{"compound": "SnTiFeO6", "space_group": "Cm", "method": "r2SCAN+U+rVV10", "crystallographic density Dx [g/cm^3]": 4.75, "E_hull (compound itself excluded from the hull) [meV per atom]": 89}
{"compound": "CeRh2Sn2", "space_group": "P4/nmm", "method": "r2SCAN", "crystallographic density Dx [g/cm^3]": 9.00}
{"compound": "amorphous Si0.93Al0.07O0.57N0.93", "method": "r2SCAN+rVV10", "remark": "a learned potential made the glass", "dens. [g/cm^3]": 2.904, "Young's modulus (Y) [GPa]": 193.912, "⟨CN_cation⟩": 4.033, "average bond length [Å]": 1.719, "energy of formation from the elements [eV per atom]": -1.704}
{"compound": "Pd6La8Ca", "space_group": "R-3", "method": "r2SCAN", "crystallographic density Dx [g/cm^3]": 7.06, "E_hull (compound itself excluded from the hull) [meV per atom]": 14, "atomisation energy per atom [eV per atom]": 4.55, "DOS at EF [per eV per atom]": 1.03}